Computed values

InCr2F6 (C2) by r²SCAN+U -> energy above the convex hull 87 meV/atom, theoretical density 3.69 g/cc
Ba4Ir3O10 (Cmce) by r2SCAN meta-GGA -> TD-DFT optical penetration depth δ_p at λ = 30.4 nm 18.2 nm, TD-DFT optical penetration depth δ_p at λ = 58.4 nm 5.4 nm, 30.4 nm reflectivity calculated with time-dependent DFT 1.64 %, 58.4 nm reflectivity calculated with time-dependent DFT 13.8 %
Ca3Au7Si4 (Imm2) by r2SCAN meta-GGA -> theoretical density 10.1 g/cc
LiAlCr4S8 (F-43m) by r²SCAN with spin–orbit coupling -> orbital moment of Cr for a-axis magnetisation -0.017 μB
Ti6N (P-31m) by r2SCAN meta-GGA -> 11 component of the elastic stiffness tensor in Voigt notation 247 GPa, 12 component of the elastic stiffness tensor in Voigt notation 91.4 GPa, 13 component of the elastic stiffness tensor in Voigt notation 77.9 GPa, 33 component of the elastic stiffness tensor in Voigt notation 273 GPa, 44 component of the elastic stiffness tensor in Voigt notation 71.7 GPa, 15 component of the elastic stiffness tensor in Voigt notation 13.4 GPa
iridium monoboride (100) (Cmcm), 6.0 Å thin film by DFT-LDA -> theoretical bandgap energy 0.0 eV
Cu2HgPbTe4 (I-42m) by r²SCAN+SOC -> formation enthalpy -0.2 eV atom⁻¹
AuAlCr4S8 (F-43m) by r2SCAN meta-GGA -> specific heat at constant volume at 298 K 0.442 J/g·K
Fm-3m Ag(110) on P21/m TiS3(001) by r²SCAN+rVV10 with HSE06 band edges (remark: this method failed a lab check: a barrier's change between two metals on one substrate) -> electron Schottky barrier 0.268 eV, hole Schottky barrier 0.818 eV
ZnPt3O8 (R-3m) by r²SCAN+rVV10 -> real part of the dielectric constant at a wavelength of 633 nm 4.9, ε_2 at 633 nm 2.5
Rb3TlCl4 (I4/mmm) by r²SCAN+SOC -> CBM effective mass 0.70 m₀
PaHBr2 (P63/mmc) by r²SCAN+rVV10 -> total DOS at the Fermi energy calculated with SOC 0.05 per eV per atom
SrMg2Au2Ga2 (R-3m) by r2SCAN meta-GGA -> mean Bader basin volume V_Bader of Sr 20.5 Å^3, mean Bader basin volume V_Bader of Mg 6.8 Å^3, mean Bader basin volume V_Bader of Au 36.4 Å^3, mean Bader basin volume V_Bader of Ga 23.2 Å^3
trigonal HfS2(0001) on hexagonal MoSe2(0001) by r²SCAN+rVV10 -> interfacial work of separation 0.275 J/m^2, shortest distance across the interface 3.42 angstrom, interface dipole (ID) 0.0537 eV
Ba2Rh (P-3m1) by r²SCAN+rVV10 -> Ba–Rh nearest-neighbor distance 3.03 angstrom
Pd5Ag (C2/m) by optB86b-vdW -> DOS within ~0.4 eV of E_F 1.504 states/eV per atom
amorphous Dy0.9Zr0.1O1.55/GaN by r²SCAN with hybrid band edges (remark: a learned potential made the glass; 4f levels left out) -> VBO (barrier for holes from GaN into Dy0.9Zr0.1O1.55) 1.068 eV
Bi3VO7 (P-1) by r2SCAN meta-GGA -> 45 component of the elastic stiffness tensor in Voigt notation -0.7 GPa, 46 component of the elastic stiffness tensor in Voigt notation 5.1 GPa, 56 component of the elastic stiffness tensor in Voigt notation 4.4 GPa
non-crystalline Zr33.33O66.67 (at.%), electrons trapped by the film itself by HSE06 hybrid DFT (remark: this method missed its lab check; a learned potential made the glass; only 3 of 6 sites gave a value; often inside a band) -> std. dev. over sites, vertical level vs. VBM, -1 → -2 0.02 eV
γ-Nb4N3 by r²SCAN with the coupling to phonons -> electronic specific heat coefficient γ calculated with r2SCAN 10.97 mJ/(mol K²)
YPt7Ge2 (I4/mmm) by r2SCAN meta-GGA -> mean Bader basin volume V_Bader of Y 12.2 Å^3, mean Bader basin volume V_Bader of Pt 19.2 Å^3, mean Bader basin volume V_Bader of Ge 10.9 Å^3
NaCdPSe4 (I-4) by HSE06 hybrid DFT -> theoretical direct band gap 3.23 eV, theoretical energy gap including spin-orbit interaction 2.95 eV
Nb0.048Pt0.952Se2 (P-3m1), chemically disordered alloy by r²SCAN+rVV10 -> formation enthalpy -0.5 eV atom⁻¹
film of orthorhombic AgCu2PS4(010) on tetragonal CuAlS2(101) by r²SCAN+rVV10 with HSE06 band edges -> barrier height for holes going from AgCu2PS4 to CuAlS2 0.0828 eV, barrier height for electrons going from CuAlS2 to AgCu2PS4 -0.559 eV